cubic Rb<sub>2</sub>SnBr<sub>6</sub>, structure relaxed with r2SCAN+rVV10 by G₀W₀@r²SCAN → calculated band gap 3.55 eV